Computed values

## Ca2RhAu3Ge4 (P-4m2)
r2SCAN meta-GGA results
cell volume V: 197.8 Å³
number of formula units Z: 1

## HfCdAs2 (P-4m2)
r2SCAN meta-GGA results
unit cell volume (Z = 1): 111.8 Å³

## Mn2Cr3AlS8 (R-3m)
r2SCAN meta-GGA results
unit cell volume (hexagonal axes, Z = 3): 772.6 Å³

## NbIr$_3$Al$_2$ (P4/mmm)
PET-MAD-S 1.6 (machine-learned potential) results
cell volume V (6 atoms): 86.05 Å³

## K$_7$Co$_7$O$_{16}$ (P-4)
r2SCAN+U results
unit cell volume: 501.6 Å³
number of atoms in the cell: 30

## Na$_2$AcBiSe$_4$ (P2/m)
B3PW91 results
conventional cell volume (8 atoms): 233.2 Å³

## Zr$_4$Se$_3$S (I4mm)
r2SCAN meta-GGA results
cell volume V: 323.3 Å³
number of formula units Z: 2

## SbRuO3 (R3c)
HSE06 hybrid DFT results
remark: doubtful: it relaxed to a cell whose proportions differ from the given one's by over 8%
cell volume V (hexagonal axes, 30 atoms): 364.8 Å³
volume per atom: 12.16 Å³

## LiH$_2$OCl (Cmcm)
PBE+D3 results
unit cell volume: 435.8 Å³
number of formula units Z: 8
volume per atom: 10.89 Å³

## NiRhAl$_2$ (I-4m2)
HSE06 hybrid DFT results
volume of the conventional unit cell (Z = 2): 102.2 Å³

## HfZr$_2$GeC$_4$ (P3m1)
r2SCAN meta-GGA results
unit cell volume (Z = 1): 122.5 Å³

## trigonal Te (P3$_1$21)
PBE+D3(BJ) results
cell volume: 96.14 Å³
number of atoms in the cell: 3

## Mo2GeSi3 (Amm2)
MS1 results
unit cell volume: 165.0 Å³
number of formula units Z: 2

## VNi3Se4 (P-43m)
PET-OMat-S (machine-learned potential) results
volume of the unit cell (Z = 1): 162.4 Å³

## Na$_2$PbCuBr$_6$ (Fm-3m)
r2SCAN meta-GGA results
cell volume V: 1279 Å³
number of atoms in the cell: 40

## CsTl4AlS4 (I-4)
r2SCAN+rVV10 results
unit-cell volume: 593.4 Å³
number of atoms in the cell: 20

## CuInSn (F-43m)
r2SCAN meta-GGA results
volume of the unit cell: 256.0 Å³
number of atoms in the cell: 12
volume per atom: 21.33 Å³

## Ti3Ni4 (R-3)
r2SCAN meta-GGA results
volume of the conventional unit cell (hexagonal axes): 539.7 Å³
number of formula units Z: 6

## Ta$_5$Au (P2/m)
DFT (PBEsol) results
unit cell volume (6 atoms): 104.6 Å³

## ScAuIn5 (P4/mmm)
r2SCAN+D3(BJ)-ATM results
unit-cell volume (Z = 1): 161.5 Å³

## Er$_2$RhPt (P4/mmm)
DFT (PBE) results
unit cell volume (4 atoms): 80.68 Å³

## YMoSbO7 (P63mc)
r2SCAN+rVV10 results
cell volume: 321.0 Å³
number of atoms in the cell: 20

## YCuS$_2$ (R-3m)
PBEsol+U results
volume of the unit cell (hexagonal axes, Z = 3): 298.6 Å³

## RuRhCo2 (P4/mmm)
PET-OMat-S (machine-learned potential) results
unit cell volume (4 atoms): 49.16 Å³
volume per atom: 12.29 Å³